DFT results

We ran r2SCAN+rVV10 on C5H12O4 in I-4 and found that its mean Bader effective charge Q_B of C is 0.41 e, its mean Bader effective charge Q_B of H is 0.23 e and its mean Bader effective charge Q_B of O is -1.21 e.

When LiTeO2Cl in P2_1/m is calculated with r2SCAN+rVV10, the mean Bader effective charge Q_B of Li is 0.91 e, the mean Bader effective charge Q_B of Te is 2.34 e, the mean Bader effective charge Q_B of Cl is -0.70 e and the mean Bader effective charge Q_B of O is -1.27 e.

We ran r2SCAN+rVV10 on C4H8N3O3P in P21 and found that its mean Bader effective charge Q_B of C is 0.70 e, its mean Bader effective charge Q_B of H is 0.26 e, its mean Bader effective charge Q_B of P is 3.66 e, its mean Bader effective charge Q_B of O is -1.52 e and its mean Bader effective charge Q_B of N is -1.33 e.

When KNpH2Br8 in P-1 is calculated with r2SCAN+rVV10, the mean Bader effective charge Q_B of K is 0.87 e, the mean Bader effective charge Q_B of Np is 2.14 e, the mean Bader effective charge Q_B of H is 0.20 e and the mean Bader effective charge Q_B of Br is -0.43 e.

We ran r²SCAN on BaCu2In5 in Immm and found that its mean Bader effective charge Q_B of Ba is 1.24 e, its mean Bader effective charge Q_B of Cu is -0.46 e and its mean Bader effective charge Q_B of In is -0.06 e.

When Ni5Zn in Pmmn is calculated with r²SCAN, the mean Bader effective charge Q_B of Ni is -0.06 e and the mean Bader effective charge Q_B of Zn is 0.31 e.

We ran r2SCAN+rVV10 on KMnBi in P4/nmm and found that its mean Bader effective charge Q_B of K is 0.74 e, its mean Bader effective charge Q_B of Mn is 0.62 e and its mean Bader effective charge Q_B of Bi is -1.36 e.

When BaCaAl4 in P-3m1 is calculated with r²SCAN, the mean Bader effective charge Q_B of Ba is 0.95 e, the mean Bader effective charge Q_B of Ca is 1.30 e and the mean Bader effective charge Q_B of Al is -0.56 e.

We ran r²SCAN on Sr2Rh5Cu12 in R-3m and found that its mean Bader effective charge Q_B of Sr is 1.37 e, its mean Bader effective charge Q_B of Rh is -0.39 e and its mean Bader effective charge Q_B of Cu is -0.07 e.

When GdCuPb in P6_3mc is calculated with r²SCAN, the mean Bader effective charge Q_B of Gd is 1.48 e, the mean Bader effective charge Q_B of Cu is -0.50 e and the mean Bader effective charge Q_B of Pb is -0.98 e.

We ran r2SCAN+rVV10 on Zr2At3Cl3 in Amm2 and found that its mean Bader effective charge Q_B of Zr is 1.76 e, its mean Bader effective charge Q_B of At is -0.48 e and its mean Bader effective charge Q_B of Cl is -0.70 e.

When Ba6Sn2Ge in P-62m is calculated with r²SCAN, the mean Bader effective charge Q_B of Ba is 1.08 e, the mean Bader effective charge Q_B of Sn is -2.15 e and the mean Bader effective charge Q_B of Ge is -2.20 e.

We ran r²SCAN on RhCu2Au in P4/mmm and found that its mean Bader effective charge Q_B of Rh is -0.22 e, its mean Bader effective charge Q_B of Cu is 0.29 e and its mean Bader effective charge Q_B of Au is -0.35 e.

When Mn2CoInN in P4/mmm is calculated with r²SCAN, the mean Bader effective charge Q_B of Mn is 0.77 e, the mean Bader effective charge Q_B of Co is 0.24 e, the mean Bader effective charge Q_B of In is -0.23 e and the mean Bader effective charge Q_B of N is -1.55 e.

When ScTiZn2 in P4/mmm is calculated with r²SCAN, the mean Bader effective charge Q_B of Sc is 1.42 e, the mean Bader effective charge Q_B of Ti is 1.05 e and the mean Bader effective charge Q_B of Zn is -1.23 e.

We ran r2SCAN+rVV10 on NaCe3Se4 in Pm-3m and found that its mean Bader effective charge Q_B of Na is 0.85 e, its mean Bader effective charge Q_B of Ce is 1.62 e and its mean Bader effective charge Q_B of Se is -1.43 e.